Calculated properties

## Zr2Mo3Ir in No. 166
SevenNet-l3i5 (machine-learned potential) results
unit cell volume (hexagonal axes, 18 atoms): 323.9 Å³

## Ti2NiIr2CuAl2 in No. 115
r2SCAN results
cell volume V (8 atoms): 109.8 Å³

## LaAsTe in No. 62
r2SCAN results
unit-cell volume: 346.4 Å³
number of atoms in the cell: 12

## Ta2SbAs in No. 187
r²SCAN+rVV10 results
volume of the unit cell: 75.68 Å³
number of formula units Z: 1

## TlBi(SeO4)2 in No. 148
r2SCAN results
volume of the conventional unit cell (hexagonal axes, Z = 3): 596.5 Å³
volume per atom: 16.57 Å³

## Co2HfSi2 in No. 139
CHGNet 0.3.0 (machine-learned potential) results
volume of the unit cell: 133.2 Å³
number of atoms in the cell: 10

## Sc3NiCu2Al3 in No. 189
r2SCAN results
volume of the conventional unit cell (Z = 1): 146.2 Å³
volume per atom: 16.25 Å³

## CrMnPd6 in No. 123
PET-OMat-S (machine-learned potential) results
unit-cell volume: 119.5 Å³
number of formula units Z: 1

## Hg4Zn2S3Se3 in P3m1
AM05+U results
cell volume V: 300.8 Å³
number of formula units Z: 1
volume per atom: 25.07 Å³

## beta-quartz germanium oxide
PBEsol results
cell volume: 148.3 Å³
number of atoms in the cell: 9
volume per atom: 16.48 Å³

## Mg4GeSiO8 in P3m1
PET-MAD-S 1.6 (machine-learned potential) results
unit-cell volume: 149.7 Å³
number of formula units Z: 1

## InGa2AsBi2 in No. 119
PET-MAD-S 1.6 (machine-learned potential) results
volume of the unit cell (Z = 2): 369.3 Å³

## MgAg2SnSSe3 in No. 8
r2SCAN results
unit cell volume: 423.4 Å³
number of formula units Z: 2
volume per atom: 26.46 Å³

## SrAgIn2Ge in No. 107
r²SCAN+SOC results
cell volume (10 atoms): 248.2 Å³

## PrScSiO5 in No. 2
r2SCAN results
volume of the conventional unit cell (16 atoms): 204.0 Å³

## NaLa2TlS4 in P2/m
PET-OMat-S (machine-learned potential) results
conventional cell volume: 224.8 Å³
number of atoms in the cell: 8

## Hf2MoSn in No. 123
r2SCAN results
volume of the conventional unit cell: 79.08 Å³
number of formula units Z: 1

## IrSb in No. 194
r2SCAN results
conventional cell volume (4 atoms): 78.24 Å³

## K2BrCl in No. 123
PET-MAD-S 1.6 (machine-learned potential) results
unit-cell volume: 134.7 Å³
number of formula units Z: 1
volume per atom: 33.68 Å³

## RbPt3AuSn4 in No. 8
r2SCAN results
unit cell volume (18 atoms): 453.2 Å³

## Ti2SiGe in No. 12
PET-MAD-S 1.6 (machine-learned potential) results
unit cell volume: 121.8 Å³
number of atoms in the cell: 8
volume per atom: 15.22 Å³

## BaF2 (barium fluoride) in No. 157
PBE results
unit cell volume (18 atoms): 347.9 Å³

## SnI2 in Pnma
r²SCAN+rVV10 results
volume of the unit cell (Z = 4): 475.7 Å³

## RbNaNb2Se4 in No. 164
r²SCAN+rVV10 results
unit-cell volume: 175.2 Å³
number of atoms in the cell: 8